derived from HSE06, and from the study of self-trapping (r²SCAN+rVV10, with the carrier's self-interaction removed), with any spin-orbit correction run on triclinic ordered Na0.75Li0.25CO2 (P-1) finished: calculated band gap, with any spin-orbit shift, less the depth of the self-trapped hole's level = 1.55 eV
derived from HSE06, and from the study of self-trapping (r²SCAN, with the carrier's self-interaction removed), with any spin-orbit correction run on K3Mg3H2F7 (P4/mmm) finished: calculated band gap, with any spin-orbit shift, less the depth of the self-trapped hole's level = 2.01 eV